1. In2Al3As3Sb2 (space group Imm2), +0.5% biaxial strain in the (001) plane: PET-OMat-S (machine-learned potential) volume 28.5 Å3/atom
2. monoclinic Sr2CaWO6, (10-1) surface, top layer O, then O and O, from the bulk band edges: r2SCAN meta-GGA VBM depth below vacuum 6.38 eV
3. Sr2HgAsP (space group Cmc21): r²SCAN+rVV10 volume 27.5 Å3/atom
4. low-temperature orthorhombic lanthanum copper oxide: r2SCAN meta-GGA 589 nm reflectivity 6.078 %, index of refraction at 589 nm 1.597, absorption index k at 589 nm 0.238, index of refraction at 193 nm 2.560, absorption index k at 193 nm 1.002
5. bismuth tantalum vanadium oxide (Bi2TaVO8) (space group P2/c), 2 + 2 superlattice: GGA-PBEsol (remark: doubtful) average electron effective mass 1.86 m₀
6. strontium palladium fluoride (SrPdF4) (space group I4/mcm): r2SCAN meta-GGA average phonon frequency of the Sr atoms 142 1/cm, average phonon frequency of the Pd atoms 188 1/cm, average phonon frequency of the F atoms 287 1/cm
7. rhombohedral boron monosulfide: r²SCAN+rVV10 volume 13.6 Å3/atom
8. CaLaPS (space group R3m): r²SCAN+rVV10 average phonon frequency of the Ca atoms 175 1/cm, average phonon frequency of the La atoms 115 1/cm, average phonon frequency of the P atoms 239 1/cm, average phonon frequency of the S atoms 196 1/cm
9. bcc elemental chromium, (100) surface: r2SCAN meta-GGA E_vac − E_F 3.73 eV; vs expt.: work function 4.46 eV (single crystal, (100) face)
10. magnesium niobium sulfide (MgNb3S6) (space group P6322): r2SCAN meta-GGA intrinsic resistivity at 300 K 80.0 uOhm cm
11. lanthanum tin nitride (La7Sn3N2) (space group Cmmm): r2SCAN meta-GGA real dielectric function ε_1(633 nm) 3.1, ε_2 at 633 nm 16
12. gallium tin oxide (Ga2SnO4) (space group Ama2), (010) surface, top layer a half-occupied layer of O, then Sn: r2SCAN meta-GGA calculated E_gap at the surface 2.83 eV
13. Zn0.6Ba0.4O in contact with GaN: r2SCAN meta-GGA (remark: a learned potential made the glass) density of the dielectric 5.106 g/cc, optical permittivity of the dielectric 3.579
14. LiSc5Zr3N9 (space group Fmm2): r2SCAN meta-GGA bulk modulus B 214 GPa
15. intermetallic La2PdPt4Zn3 (space group P-4m2): r2SCAN meta-GGA interband contribution to ε_2 at 3 eV 14, interband contribution to ε_2 at 5 eV 7.2
16. Sn5GeSi4 (space group Cm): r2SCAN meta-GGA enthalpy of formation 0.14 eV atom⁻¹